formula	theory	remark	result	expt.
Re₃B/ZnO (000-1) metal-semiconductor junction	r2SCAN with HSE06 band edges	this method failed its lab check	Ec − EF at the interface -0.18 eV; EF − Ev at the interface 2.67 eV	-
Bi₂MgO₆ (100) covered by CuAl₂ (101)	r2SCAN+rVV10 with HSE06 band edges	this method failed a lab check: a barrier's change between two metals on one substrate	Ec − EF at the interface -1.07 eV; EF − Ev at the interface 2.14 eV	-
Fm-3m Au(111) on P21/c Mg3P2O8(011)	r2SCAN+rVV10 with HSE06 band edges	this method failed a lab check: a barrier's change between two metals on one substrate	Ec − EF at the interface 3.58 eV; EF − Ev at the interface 3.66 eV	-
Al₀.₈Ga₀.₂O₁.₅/4H-SiC interface	r2SCAN with hybrid band edges	a learned potential made the glass; this method failed a lab check: barrier for electrons	conduction band offset of Al₀.₈Ga₀.₂O₁.₅ with respect to 4H-SiC 0.493 eV	-
NiGe/AlP (110) metal-semiconductor junction	r2SCAN with HSE06 band edges	this method failed a lab check: a barrier's change between two contacts on one III–V crystal; this method failed a lab check: a barrier's change between two nitrides or other such compounds on Si or Ge	Ec − EF at the interface 0.832 eV; EF − Ev at the interface 1.43 eV	-
SiC (110) (F-43m) covered by Al (100)	r2SCAN+rVV10 with HSE06 band edges	this method failed a lab check: a barrier's change between two metals on one substrate	Ec − EF at the interface 0.490 eV; EF − Ev at the interface 1.73 eV	Al on SiC: Schottky barrier for electrons = 1.3 eV (300 K, n-type, highest reported value); Al on SiC (6H): Schottky barrier for holes = 1.45 eV (p-type, C-V)
Cu (111) on top of wurtzite-structured AlN (10−10)	r2SCAN+rVV10 with HSE06 band edges	-	Ec − EF at the interface 3.14 eV	-
ZnSe (110) covered by Hf (10-11)	r2SCAN+rVV10 with HSE06 band edges	this method failed a lab check: a barrier's change between two metals on one substrate	Ec − EF at the interface 0.227 eV; EF − Ev at the interface 2.11 eV	-